Computed values

scandium metaphosphate (ScP3O9) (space group #9), n-type carriers
functional: HSE06 + spin-orbit coupling
remark: The electrons are so heavy that they may hop rather than move in bands, which the calculation assumes
Seebeck coefficient at 300 K and a carrier concentration of 1e+18 cm⁻³: -688 uV/K
Seebeck coefficient at 300 K and a carrier concentration of 1e+19 cm⁻³: -490 uV/K
Seebeck coefficient at 300 K and a carrier concentration of 1e+20 cm⁻³: -293 uV/K
Seebeck coefficient at 300 K and a carrier concentration of 1e+21 cm⁻³: -109 uV/K

Ba2BiInO6 (space group #225), n-type carriers
functional: HSE06 + spin-orbit coupling
Seebeck coefficient at 300 K and a carrier concentration of 1e+18 cm⁻³: -251 uV/K
Seebeck coefficient at 300 K and a carrier concentration of 1e+19 cm⁻³: -92 uV/K
Seebeck coefficient at 300 K and a carrier concentration of 1e+20 cm⁻³: -24 uV/K